Computed values

* trigonal Mg3P2 (P-3m1, no. 164): MACE-MPA-0 (machine-learned potential) unit-cell volume (5 atoms) 97.92 Å³
* Ca3ScCu3Au (I4/mmm): DFT-r2SCAN volume of the unit cell (32 atoms) 680.0 Å³
* SiC2N4 (Pn-3m): WC volume of the conventional unit cell (14 atoms) 304.8 Å³, volume per atom 21.77 Å³
* La3FeBi (R3m): DFT-r2SCAN volume of the conventional unit cell (hexagonal axes) 440.1 Å³, number of atoms in the cell 15